With MS2, we obtain for NbWO4 (I-4m2) a unit cell volume (Z = 2) of 135.9 Å³. Calculations on Au4 Mo1 (I4/mmm, No. 139) with DFT-HSE06 yield a volume of the conventional unit cell of 169.4 Å³, a number of formula units Z of 2 and a volume per atom of 16.94 Å³. Calculations on F12 In1 Na3 Zn4 (Pmc2_1, No. 26) with r²SCAN+rVV10 yield a volume of the unit cell of 480.8 Å³, a number of formula units Z of 2 and a volume per atom of 12.02 Å³. Calculations on Mg1 O6 Sn5 (P4mm, No. 99) with DFT (LDA) yield a volume of the unit cell (Z = 1) of 201.7 Å³. With TPSS, we obtain for α-CsSnI3 (Pm-3m, No. 221) a unit cell volume (5 atoms) of 249.9 Å³ and a volume per atom of 49.98 Å³. With DFT-r2SCAN, we obtain for ordered PtS0.5Se0.5 (P-4m2, No. 115) a cell volume (4 atoms) of 80.49 Å³ and a volume per atom of 20.12 Å³. With r²SCAN+rVV10, we obtain for Mg2CdTeSe2 (P3m1) a volume of the conventional unit cell of 174.8 Å³ and a number of formula units Z of 1. Calculations on ZnAl2 (P-3m1) with DFT-r2SCAN yield a cell volume V of 46.56 Å³ and a number of formula units Z of 1. Calculations on F18 La5 Y1 (C2, No. 5) with DFT-PBEsol yield a volume of the unit cell (48 atoms) of 627.4 Å³. Calculations on Cu3 Hf1 Na1 Se4 (P-43m, No. 215) with DFT-r2SCAN yield a conventional cell volume of 211.6 Å³ and a number of formula units Z of 1. Calculations on Ba2ReO5 (Pnma) with DFT-r2SCAN yield a cell volume (Z = 4) of 487.0 Å³ and a volume per atom of 15.22 Å³. With DFT-r2SCAN, we obtain for half-Heusler ScNiBi a unit cell volume (12 atoms) of 240.8 Å³ and a volume per atom of 20.07 Å³. Calculations on SbAl2B2As5 (R3m) with DFT-HSE06 yield a volume of the unit cell (hexagonal axes, Z = 3) of 613.3 Å³. Calculations on Br1 Mo1 O4 Sm1 (C2/m, No. 12) with r²SCAN+rVV10 yield a unit cell volume of 514.4 Å³ and a number of formula units Z of 4. With optB88-vdW, we obtain for Al a cell volume V of 66.64 Å³ and a number of atoms in the cell of 4. With DFT-r2SCAN, we obtain for Bi1 O22 Ru1 Sr4 V6 (P1, No. 1) a unit-cell volume of 468.5 Å³, a number of atoms in the cell of 34 and a volume per atom of 13.78 Å³.